DFT results

At the r2SCAN+rVV10 level, CaCl$_{5}$GeK (space group C2/c) shows an electron DOS effective mass of 3.3 m_0, a 300 K effective density of conduction-band states N$_{C}$ of 1.5e+20 cm⁻³, an energy offset of the second conduction band from the first of 0.05 eV, an effective mass of holes of 1.8 m_0, a hole DOS mass m$_{dh}$ of 5.7 m_0 and a hole effective density of states (Nv) at 300 K of 3.4e+20 cm⁻³.
At the r²SCAN level, Cd$_{2}$F$_{9}$K$_{3}$Na (space group P-3m1) shows a mean atomic volume of 16.1 Å³ per atom.
According to r2SCAN+rVV10, a disordered solid solution of Sn$_{0.758}$Zr$_{0.242}$Se$_{2}$ (space group P-3m1) has an avg. NN spacing (Sn–Se) of 2.71 angstrom and an avg. NN spacing (Zr–Se) of 2.71 angstrom.
At the r²SCAN level, CoGeNb (space group Pnma) shows a free-carrier plasma frequency of 1.53 eV, a root-mean-square Fermi velocity of 2.05 ×10⁵ m/s, an interconnect figure of merit ρλ of 45.2 ×10⁻¹⁶ Ω m², a lowest Drude plasma frequency of 1.31 eV, a max. plasma freq. of 1.78 eV and a best-axis ρλ of 35.5 ×10⁻¹⁶ Ω m².
According to r²SCAN, AuPdSr (space group Imma) has a mean atoms-in-molecules (AIM) charge on Sr of 1.34 e, a mean atoms-in-molecules (AIM) charge on Pd of -0.59 e and a mean atoms-in-molecules (AIM) charge on Au of -0.75 e.
According to r2SCAN+U, Ca$_{2}$CrO$_{6}$Ta (space group P2$_{1}$/m) has an electron DOS effective mass of 1.1 m_0, a 300 K effective density of conduction-band states N$_{C}$ of 2.8e+19 cm⁻³, a splitting between the lowest CB and the next like-spin CB of 0.03 eV, an effective mass of holes of 10 m_0, a hole DOS mass m$_{dh}$ of 18 m_0 and a hole effective density of states (Nv) at 300 K of 1.9e+21 cm⁻³.
At the SevenNet-0 (machine-learned potential) level, Mn$_{8}$NbRu$_{3}$ (space group P3m1) shows a lowest optical phonon frequency at Γ (imaginary shown as negative) of 40.60 cm-1.
At the r²SCAN level, Al$_{4}$Co$_{3}$Rh (space group P4/mmm) shows an ε″ (interband, 0.5 eV) of 47, an ε″ (interband, 0.75 eV) of 29, an ε″ (interband, 1 eV) of 22, an ε″ (interband, 1.25 eV) of 20, an ε″ (interband, 1.5 eV) of 18 and an ε″ (interband, 2 eV) of 15.